Rb2Bi2Se3O9F2 in #8, oxygen self-interstitial, under the most favorable growth conditions for the defect by r2SCAN with HSE06 band edges (remark: further charges may be stable) → defect formation energy ΔHD,q (q = +1, EF = EV) 1.68 eV, defect formation energy ΔHD,q (q = 0, EF = EV) 2.52 eV, defect formation energy ΔHD,q (q = -2, EF = EV) 5.52 eV
Sc5YN6 in #12, zirconium substituting for yttrium, under the most favorable growth conditions for the defect by r2SCAN with HSE06 band edges (remark: further charges may be stable; Its formation energy is below zero at every Fermi level, so either the crystal takes up this defect in bulk, or a competing phase that would limit it isn't listed) → defect formation energy ΔHD,q (q = +1, EF = EV) -1.65 eV, defect formation energy ΔHD,q (q = 0, EF = EV) -0.69 eV
barium metatantalate in #162, oxygen vacancy, under the most favorable growth conditions for the defect by r2SCAN with HSE06 band edges → defect formation energy ΔHD,q (q = +2, EF = EV) -5.52 eV, defect formation energy ΔHD,q (q = +1, EF = EV) -1.85 eV, defect formation energy ΔHD,q (q = 0, EF = EV) 1.92 eV, defect formation energy ΔHD,q (q = -1, EF = EV) 6.73 eV, defect formation energy ΔHD,q (q = -2, EF = EV) 12.13 eV
GaMg2PN4 in #31, aluminum substituting for magnesium, under the most favorable growth conditions for the defect by r2SCAN with HSE06 band edges → defect formation energy ΔHD,q (q = +1, EF = EV) -1.85 eV